Q: What does r2SCAN meta-GGA give for V6CoPd (space group Pm-3, no. 200)?
A: The colour CIELAB (L*) is 86, the colour CIELAB (a*) is 1, the colour CIELAB (b*) is 7 and the colour CIELAB (C*) is 7.

Task: estimate the HSE06 hybrid DFT result for PbGa2Cl2F6 (space group P-3m1, no. 164).
Answer: computed band gap 6.20 eV

Task: estimate the r2SCAN+U result for Sr2Co(BO3)2 (space group C2/m, no. 12) (T/K = 600).
Answer: lattice thermal conductivity (a) 2.1 W/(m K), lattice thermal conductivity (b) 2.2 W/(m K) and lattice thermal conductivity (c) 1.9 W/(m K)

Q: What does r2SCAN with HSE06 band edges give for Ba on Cs's site in NH4CsF2 (space group Pnma) (in equilibrium with the phases into which the crystal would decompose)?
A: The formation energy with Fermi level in mid gap is -0.05 eV.

Q: What does SevenNet-0 (machine-learned potential) give for Cs2YbCl4 (space group I4/mmm, no. 139) (at p = 4.5 GPa)?
A: The lowest optical phonon at the zone centre (negative if imaginary) is 37.40 cm⁻¹.

Q: What does r2SCAN+rVV10 shifted to the HSE06 gap give for CaPaCl6 (space group R-3, no. 148)?
A: The refractive index at long wavelengths is 1.72, the electronic permittivity is 2.97, the refractive index at 589 nm is 1.75, the birefringence at long wavelengths is 0.000, the birefringence at 589 nm is 0.001 and the Abbe number is 44.

Q: What does HSE06 hybrid DFT give for Ca at the Zr position in amorphous Zr33.33O66.67 (site average) (remark: this method missed its lab check; a learned potential made the glass)?
A: The vertical level above valence band (charge -1 to -2) is 2.95 eV and the vertical level below conduction band (charge -1 to -2) is 2.26 eV.

Task: estimate the r2SCAN+U result for Mn3Sn(PO4)6 (space group P1).
Answer: electrons per atom (filled shells, Mn 3d) 4.7, band centre from the valence band top (filled shells, Mn 3d) -4.11 eV, electrons per atom (filled shells, Sn 5s) 0.6, band centre from the valence band top (filled shells, Sn 5s) -8.56 eV, electrons per atom (filled shells, Sn 5p) 0.9 and band centre from the valence band top (filled shells, Sn 5p) -5.84 eV

Task: estimate the r2SCAN meta-GGA result for WMn4Ru (space group F-43m, no. 216) (remark: metallic, and in good metals electrons carry most of the heat).
Answer: bulk over shear modulus 1.57, longitudinal sound speed 5.51 km/s, transverse sound speed 3.24 km/s, mean sound speed 3.59 km/s, Debye temperature 459 K and minimum lattice thermal conductivity 1.2 W/(m K)

Q: What does r2SCAN meta-GGA give for Sr6YRh(BO3)6 (space group R-3, no. 148)?
A: The mean phonon frequency (Sr) is 137 cm-1, the mean phonon frequency (Y) is 184 cm-1, the mean phonon frequency (Rh) is 249 cm-1, the mean phonon frequency (B) is 897 cm-1 and the mean phonon frequency (O) is 476 cm-1.

Q: What does HSEsol give for hambergite (Be2(BO3)(OH)) (remark: of the electrons alone, at long wavelengths)?
A: The refractive index is 1.59 and the birefringence is 0.0738.
In experiments on it, the refractive index is 1.6 (hambergite) and the size of the birefringence is 0.072 (hambergite, single crystal, at 589 nm).

Q: What does r2SCAN+U give for Sr2MnIrO6 (space group I4/m)?
A: The bulk modulus is 150 GPa.

Task: estimate the r2SCAN meta-GGA result for Ca2Rh5ZnB2 (space group P4/mbm).
Answer: plasma frequency 4.17 eV, rms Fermi velocity 5.36 ×10⁵ m/s, resistivity times mean free path 15.8 ×10⁻¹⁶ Ω m², lowest plasma frequency 3.03 eV, highest plasma frequency 5.82 eV and resistivity times mean free path along best axis 8.25 ×10⁻¹⁶ Ω m²

Q: What does r2SCAN meta-GGA give for MgAg5Ga6 (space group C2/m)?
A: The nearest neighbours (Ag–Ga) is 2.69 Å and the nearest neighbours (Mg–Ga) is 2.77 Å.

Task: estimate the r2SCAN meta-GGA result for La2NiPdAs2 (space group P-6m2).
Answer: bulk modulus 100 GPa

Q: What does HSE06+D3(BJ) give for tetradymite-type Bi2Te2Se (-3% [1-100] uniaxial strain)?
A: The computed smallest direct gap is 0.406 eV, the energy relative to the unstrained cell is 5.435 meV/atom and the uniaxial stress, positive in tension is -1.858 GPa.
As measured, unstrained Bi2Te2Se (R-3m) has a band gap of 0.29 eV (maximum of Bi2Te3-Bi2Se3 alloy series, near this composition).